r²SCAN+U gives monoclinic MnNiAc2O6 (C2/m) a unit cell volume (Z = 2) of 243.0 Å³.
PET-OMat-S (machine-learned potential) gives cubic InCuIrTa (F-43m) a unit cell volume (16 atoms) of 259.7 Å³.
r²SCAN+rVV10 gives Li2TiTeO6 (Pnn2) a unit cell volume of 206.6 Å³ and a number of atoms in the cell of 20.
GAM predicts that Ca2P (Pnnm) has a unit cell volume (6 atoms) of 193.2 Å³.
DFT (r2SCAN) predicts that tetragonal AgBSe2 (I-42d) has a unit cell volume (Z = 4) of 305.8 Å³ and a volume per atom of 19.11 Å³.
r²SCAN+rVV10 predicts that trigonal YLa2O3 (P-3m1) has a unit cell volume (6 atoms) of 94.74 Å³.
PET-OMAD-S+D3(BJ) (machine-learned potential) predicts that cubic Mg2SiSe4 (Fd-3m) has a unit cell volume of 1187 Å³, a number of atoms in the cell of 56 and a volume per atom of 21.19 Å³.
r²SCAN+rVV10 gives tetragonal AuLaTe2 (P-421m) a unit cell volume of 252.9 Å³, a number of atoms in the cell of 8 and a volume per atom of 31.61 Å³.
r²SCAN+rVV10 gives trigonal HfGaNaCl6 (P-31c) a unit cell volume (18 atoms) of 488.5 Å³ and a volume per atom of 27.14 Å³.
revTPSS gives fct PtCo a unit cell volume of 26.01 Å³ and a number of atoms in the cell of 2.
PET-OMat-S (machine-learned potential) predicts that Ni4S (P-421c) has a unit cell volume (Z = 2) of 111.8 Å³.
DFT (r2SCAN) predicts that orthorhombic SnRuCoMn (Pmmm) has a unit cell volume (4 atoms) of 57.70 Å³.